With r2SCAN+rVV10, we obtain for Ca5Ga2Sb6 [#55] a calculated bandgap energy of 0.1 eV. In experiments on it, the optical gap is 0.43 eV (Ca5Ga2As6 type, optical absorption). With r2SCAN, we obtain for Mg3Ta2NbN6 [#12] a calculated bandgap energy of 0.0 eV. With HSE06, we obtain for ScInIrO6 [P-31c] a calculated bandgap energy of 1.7 eV. Calculations on LiAgB2S4 [I-4] with HSE06 yield a calculated bandgap energy of 3.0 eV. With HSE06, we obtain for KSrCeCl6 [#163] a calculated bandgap energy of 4.9 eV. Calculations on GaBNAs [#187] (pressurized to 0.5 GPa) with HSE06+D3(BJ) yield a calculated bandgap energy of 0.3 eV. Calculations on a substitutionally disordered alloy of LaTixSc1−xO3 (x = 0.75) [#62] with HSE06 yield a calculated bandgap energy of 2.0 eV. Calculations on Cu2CoSe3 [Cc] with r2SCAN+rVV10 yield a calculated bandgap energy of 0.0 eV.